{"compound": "ZnSn2Br6", "space_group": "C2/c, No. 15", "method": "r²SCAN+rVV10", "band centre from the valence band top (filled shells, Br 4p) [eV]": -2.36}